Within r2SCAN, K<sub>3</sub>LaF<sub>6</sub> (potassium lanthanum fluoride) [P2<sub>1</sub>/c] is found to have a unit-cell volume (Z = 2) of 395.8 Å³ and a volume per atom of 19.79 Å³.
Within PBEsol, hcp Sm [P6<sub>3</sub>/mmc] is found to have a unit-cell volume (2 atoms) of 68.90 Å³ and a volume per atom of 34.45 Å³.
Within MEAM (force field), intermetallic Pt<sub>3</sub>Fe [Cmmm] is found to have a unit-cell volume of 114.0 Å³ and a number of formula units Z of 2.
SrCrO<sub>4</sub> (strontium chromium oxide) [Pnma] was studied in PET-OMAD-S (machine-learned potential), where its unit-cell volume equals 329.3 Å³ and its number of formula units Z equals 4.
Within r2SCAN+D3(BJ), AuSeCl [P-1] is found to have a unit-cell volume (6 atoms) of 158.0 Å³.
C6H8As2O4S [P21/m] was studied in HSE06+D3, where its unit-cell volume (Z = 2) equals 584.9 Å³ and its volume per atom equals 13.93 Å³.
SrCaTi2O6 [P4/mmm] was studied in PBEsol, where its unit-cell volume equals 115.9 Å³, its number of formula units Z equals 1 and its volume per atom equals 11.59 Å³.
Within r2SCAN+D3(BJ), ZrTiSe2Te2 [P2/m] is found to have a unit-cell volume of 159.5 Å³, a number of formula units Z of 1 and a volume per atom of 26.59 Å³.